1. LiCu$_{3}$O$_{2}$ (R$\bar{3}$m, rhombohedral), temperature: 300, bands: hse06, carriers: holes, doping: 19: derived from HSE06 and from r²SCAN's bands fitted to HSE06's (with spin-orbit coupling) calculated band gap including spin-orbit coupling 2.54 eV
2. Ba$_{7}$HfSn$_{6}$O$_{21}$ (P4/mmm, tetragonal): hybrid DFT (HSE06) calculated band gap including spin-orbit coupling 2.60 eV, theoretical density 7.37 g/cm³, energy relative to competing phases 4 meV/atom